Task: estimate the r²SCAN result for the (001) surface of CaCuO2 (Cmmm) (ending in half a plane of Ca over CuO2, from the bulk band edges) (remark: The ionisation energy lies outside the usual range, so it may be wrong).
Answer: CBM depth below vacuum 0.3 eV

Task: estimate the HSE result for a (11-20) surface slab of HgGeS (thickness ~9 Å, Si replacing the outermost Ge atoms).
Answer: CBM depth below vacuum 4.6 eV

Q: What does r2SCAN+rVV10 give for the C9H10AgNO2(011) surface (No. 4) (H termination above H, a half layer of H and C2H, from the bulk band edges)?
A: The CBM depth below vacuum is 1.7 eV.

Task: estimate the optB88-vdW result for the orthorhombic NaBF4(100) surface (3.4 Å thin film).
Answer: CBM depth below vacuum 1.8 eV